DFT results

| compound | space group | theory | result |
|---|---|---|---|
| Hf6FeGe2 | P-62m, no. 189 | r²SCAN | mean spins with what they induce (Fe) 2.61 μB |
| Rb2VI4Cl2 | C2/m | r2SCAN+U+rVV10 | mean spins with what they induce (V) 1 μB |
| C22H24CoN4O8 | P-1, no. 2 | r2SCAN+rVV10 | mean spins with what they induce (Co) 3 μB |
| CoSnTeO6 | P-31c, no. 163 | r2SCAN+U | mean spins with what they induce (Co) 3 μB |
| FeSc2VO6 | P1, no. 1 | r2SCAN+U | mean spins with what they induce (Fe) 4 μB; mean spins with what they induce (V) 1 μB |
| C7H17Br2MnNO4 | P21 | r2SCAN+rVV10 | mean spins with what they induce (Mn) 5 μB |
| Cs2RuCl2F4 | Fmmm, no. 69 | r²SCAN | mean spins with what they induce (Ru) 2 μB |
| TlVF2 | R-3m | r²SCAN | mean spins with what they induce (V) 2.97 μB |